{"formula": "Zr2Cr3Ir", "sg": "R-3m", "xc": "PBEsol", "B0 [GPa]": 217}
{"formula": "Ca5Si2N6", "sg": "#12", "xc": "r2SCAN", "isochoric specific heat capacity (298 K) [kJ/(kg K)]": 0.700}
{"formula": "LiGaI4", "sg": "#14", "xc": "r²SCAN+rVV10 shifted to the HSE06 gap", "E_onset (direct absorption, α = 1/μm) [eV]": 3.60, "calculated absorption edge offset above Eg [eV]": 0.19, "E_onset (direct absorption, α = 10/μm) [eV]": 3.89, "direct absorption coefficient at 589 nm [per μm]": 0.00, "ideal solar cell efficiency for a 0.5 μm thick absorber with direct absorption only [%]": 0.9}
{"formula": "Ca2Zn3Ga", "sg": "#8", "xc": "r2SCAN", "V/N [Å³ per atom]": 20.7}
{"formula": "KUBr6", "sg": "Cc", "xc": "r²SCAN+rVV10", "K 3p electron count per atom (filled states)": 6.0, "DOS-weighted average of E − E_VBM over occupied K 3p states [eV]": -12.44, "U 6d electron count per atom (filled states)": 2.5, "U 5f electron count per atom (filled states)": 2.8, "DOS-weighted average of E − E_VBM over occupied U 5f states [eV]": -0.89, "Br 4p electron count per atom (filled states)": 5.2}
{"formula": "Zr2GaBi3", "sg": "#115", "xc": "r2SCAN", "density of states within about 0.2 eV of the Fermi energy [states/eV per atom]": 0.407}
{"formula": "WPt8", "sg": "#139", "xc": "r2SCAN", "remark": "metallic, and in good metals electrons carry most of the heat", "B/G": 3.24, "P-wave velocity VP [km s⁻¹]": 4.34, "sound velocity vT (shear mode) [km s⁻¹]": 2.03, "mean acoustic wave velocity [km s⁻¹]": 2.28, "Debye temp. [K]": 274, "minimum phonon thermal conductivity [W/(m K)]": 0.76}
{"formula": "LiFeBr4", "sg": "I-4", "xc": "r²SCAN+U+rVV10", "formation energy per atom [eV/atom]": -0.98}